Simulation summary

Calculations on Cu(100) on a TlI(010) substrate with r2SCAN+rVV10 yield a shortest nearest-neighbour distance across the interface of 2.68 Å and an interfacial dipole of 0.975 eV.
Calculations on Fm-3m Pd(111) on C2/m Lu2Si2O7(010), fit 3 with r2SCAN+rVV10 yield a shortest nearest-neighbour distance across the interface of 2.20 Å and an interfacial dipole of 1.72 eV.
Calculations on Pb(100) on a PrOCl(001) substrate with r2SCAN+rVV10 yield a shortest nearest-neighbour distance across the interface of 3.48 Å and an interfacial dipole of 0.0765 eV.
With r2SCAN+rVV10, we obtain for Cu(110) on a cubic ZrO$_{2}$(110) substrate, coincidence cell 4 a shortest nearest-neighbour distance across the interface of 2.01 Å and an interfacial dipole of 1.38 eV.
Calculations on RuB$_{2}$(001) on a MgSb$_{2}$O$_{6}$(001) substrate with r2SCAN+rVV10 yield a shortest nearest-neighbour distance across the interface of 1.96 Å and an interfacial dipole of -2.32 eV.
With r2SCAN+rVV10, we obtain for Fm-3m LuS(100) on P4mm PbTiO3(210) a shortest nearest-neighbour distance across the interface of 2.02 Å and an interfacial dipole of -1.14 eV.
With r2SCAN+rVV10, we obtain for NbIr$_{3}$(110) on a SrMg$_{2}$As$_{2}$(0001) substrate a shortest nearest-neighbour distance across the interface of 2.48 Å and an interfacial dipole of 1.51 eV.
With r2SCAN+rVV10, we obtain for ScPt$_{3}$(100) on a ZnAs$_{2}$(100) substrate a shortest nearest-neighbour distance across the interface of 2.46 Å and an interfacial dipole of 0.99 eV.
With r2SCAN+rVV10, we obtain for Pnma NiSi(001) on I-43d Bi4Ge3O12(100) a shortest nearest-neighbour distance across the interface of 1.65 Å and an interfacial dipole of -0.90 eV.
With r2SCAN+rVV10, we obtain for P-3m1 TiTe2(0001) on P63mc GaN(0001)A a shortest nearest-neighbour distance across the interface of 1.93 Å and an interfacial dipole of 0.24 eV.
With r2SCAN+rVV10, we obtain for Al(110) on an InPO$_{4}$(112) substrate a shortest nearest-neighbour distance across the interface of 1.78 Å and an interfacial dipole of -1.12 eV.
With r2SCAN+rVV10, we obtain for TaB$_{2}$(10-12) on a Ca$_{4}$Al$_{6}$O$_{13}$(100) substrate a shortest nearest-neighbour distance across the interface of 1.97 Å and an interfacial dipole of 1.04 eV.
Calculations on Ru(10-10) on a BeSiN$_{2}$(010) substrate with r2SCAN+rVV10 yield a shortest nearest-neighbour distance across the interface of 2.03 Å and an interfacial dipole of 0.02 eV.
Calculations on Ti$_{3}$Al(10-10) on a MgO(100) substrate with r2SCAN+rVV10 yield a shortest nearest-neighbour distance across the interface of 2.09 Å and an interfacial dipole of 1.98 eV.
Calculations on P4/mmm Sr2Nb5O9(001) on I-43d Th3P4(100) with r2SCAN+rVV10 yield a shortest nearest-neighbour distance across the interface of 2.37 Å and an interfacial dipole of -0.156 eV.
With r2SCAN+rVV10, we obtain for tetragonal MoO$_{2}$(100) on a CuInS$_{2}$(103) substrate a shortest nearest-neighbour distance across the interface of 2.11 Å and an interfacial dipole of 0.652 eV.